DFT results

At the r²SCAN+U level, ZnCo₃Fe₈O₁₆ [P1] shows a calculated Kane energy EP of the lowest direct interband transition of 0.00 eV, a calculated optical absorption edge minus bandgap of 0.45 eV, a birefringence at 589 nm of 0.177 and an index of refraction at 589 nm of 2.77.